First-principles data

[rev-vdW-DF2] rhombohedral Li2 Pd1 [R3m]: cell volume V (hexagonal axes) = 140.7 Å³, number of atoms in the cell = 9, volume per atom = 15.63 Å³
[HSE] Ba2Ca6Zn3Ag [I4mm]: cell volume V (24 atoms) = 825.8 Å³
[PBE+D3] cubic Ag1 Cl6 K2 Lu1 [Fm-3m]: cell volume V (40 atoms) = 1153 Å³
[PET-OMat-S (machine-learned potential)] tetragonal Al3 Cu1 In2 Se8 [P-4]: cell volume V (Z = 1) = 369.2 Å³
[r²SCAN] monoclinic Nb1 O8 Ti3 [Cm]: cell volume V = 296.6 Å³, number of atoms in the cell = 24, volume per atom = 12.36 Å³
[r²SCAN] orthorhombic O5 V3 [Cmcm]: cell volume V = 353.0 Å³, number of formula units Z = 4, volume per atom = 11.03 Å³
[GGA-PBE] rhombohedral LaAlO3 [R-3c]: cell volume V (hexagonal axes) = 336.2 Å³, number of atoms in the cell = 30
[Stillinger-Weber (force field)] Cd2Hg5S4Se3 [R3m]: cell volume V (hexagonal axes, Z = 3) = 1103 Å³
[r2SCAN+rVV10] hexagonal Mo1 S1 Te1 [P63mc]: cell volume V (6 atoms) = 128.3 Å³
[r²SCAN] hexagonal Ga2 La1 Lu1 Ni4 [P-6m2]: cell volume V (Z = 1) = 134.1 Å³
[PET-OMat-S (machine-learned potential)] tetragonal Co5 Fe7 Ni1 Pd1 [P4mm]: cell volume V (Z = 1) = 165.5 Å³, volume per atom = 11.82 Å³
[GGA-PBEsol] tetragonal Ir2 Mn1 Ta1 [P4/mmm]: cell volume V = 56.46 Å³, number of formula units Z = 1